Simulation summary

Sn₅Pd₃Na₂ in Cmc2₁ / r2SCAN meta-GGA / modulus of rigidity: 20 GPa / modulus of elasticity in tension: 54 GPa